Simulation summary

| crystal | space group | case | theory | remark | result |
|---|---|---|---|---|---|
| Ta₅Ru₃ | Cmmm | - | PET-OMat-S (machine-learned potential) | without LO-TO splitting | highest phonon wavenumber at q = 0 (without LO–TO splitting) 210 cm^-1 |
| Y2V2O7 | Fd-3m | neutral V vacancy, V-rich | r²SCAN+U | - | change in net magnetic moment -5 μB |
| C₄H₆NO₅Rh | P2₁/c | - | r²SCAN+rVV10 shifted to the HSE06 gap | - | refractive index for 589 nm light polarised parallel to the a-axis 1.76; RI at 589 nm (along b) 1.97; n(589 nm, E ⊥ ab) 3.10 |
| VMo6 | R-3m | - | r2SCAN | - | worst-axis ρ0λ 8.13 ×10⁻¹⁶ Ω m² |